Computed values

r2SCAN+rVV10 gives RhZrTe$_4$ (P2/c) a cell volume V (12 atoms) of 331.3 Å³.
PBEsol gives Ti$_3$VC$_2$As$_2$ (P3m1) a cell volume V (Z = 1) of 100.3 Å³ and a volume per atom of 12.53 Å³.
LDA predicts that Pt$_2$CdSn (P-6m2) has a cell volume V (Z = 1) of 77.83 Å³ and a volume per atom of 19.46 Å³.
MACE-MPA-0 (machine-learned potential) predicts that AlGa3P2As2 (Pm) has a cell volume V of 178.3 Å³ and a number of formula units Z of 1.
r2SCAN predicts that Na$_5$Pu$_3$O$_{12}$ (P-6) has a cell volume V of 285.0 Å³ and a number of formula units Z of 1.
r2SCAN predicts that Mg$_7$Mo$_5$Rh$_8$ (P4/mmm) has a cell volume V of 300.2 Å³ and a number of atoms in the cell of 20.
r2SCAN gives CuZnAlS$_3$ (C222$_1$) a cell volume V (Z = 4) of 450.0 Å³ and a volume per atom of 18.75 Å³.
PBE predicts that Ru4C (Pm-3m) has a cell volume V of 63.86 Å³ and a number of atoms in the cell of 5.
MACE-MPA-0 (machine-learned potential) gives MoAs (P6$_3$/mmc) a cell volume V of 128.1 Å³, a number of atoms in the cell of 8 and a volume per atom of 16.01 Å³.
PET-OMat-S (machine-learned potential) predicts that orthorhombic Ni$_2$Ge has a cell volume V (Z = 4) of 142.8 Å³.
vdW-DF3-opt2 predicts that TiTaSb (I4/mmm) has a cell volume V (Z = 4) of 231.2 Å³ and a volume per atom of 19.26 Å³.
HSE06 predicts that VCo (P2/m) has a cell volume V of 67.73 Å³ and a number of formula units Z of 3.
r2SCAN gives Sc3Pd2Ge4 (C2/m) a cell volume V of 322.2 Å³ and a number of formula units Z of 2.
HSE06 gives cotunnite HfO$_2$ (Pnma) a cell volume V of 116.6 Å³ and a number of atoms in the cell of 12.
r2SCAN predicts that Sr$_3$GeBr$_2$ (Immm) has a cell volume V (Z = 2) of 409.4 Å³ and a volume per atom of 34.12 Å³.
SevenNet-0 (machine-learned potential) predicts that Mg$_4$GaIn$_5$ (P4/mmm) has a cell volume V of 237.3 Å³ and a number of formula units Z of 1.
PBEsol predicts that α-cristobalite SiO$_2$ has a cell volume V of 179.2 Å³ and a number of formula units Z of 4.
rSCAN gives HfZrCN (P3m1) a cell volume V (Z = 1) of 50.44 Å³ and a volume per atom of 12.61 Å³.
PBE predicts that Ga$_2$TeSe (Fmmm) has a cell volume V of 850.3 Å³, a number of formula units Z of 8 and a volume per atom of 26.57 Å³.
r2SCAN+rVV10 predicts that Ca2Ge4AsP3 (Pm) has a cell volume V of 208.6 Å³, a number of formula units Z of 1 and a volume per atom of 20.86 Å³.
SevenNet-l3i5 (machine-learned potential) predicts that Fe$_3$AlGe$_2$ (Cmmm) has a cell volume V of 175.7 Å³ and a number of formula units Z of 2.
r2SCAN gives Ti$_3$MoAl$_8$ (Cm) a cell volume V of 370.9 Å³, a number of atoms in the cell of 24 and a volume per atom of 15.45 Å³.
r2SCAN gives Ba$_2$Pd$_2$Ag (Immm) a cell volume V (10 atoms) of 268.5 Å³.
r2SCAN+rVV10 predicts that NiGaSbS$_4$ (Pbca) has a cell volume V of 1081 Å³, a number of formula units Z of 8 and a volume per atom of 19.31 Å³.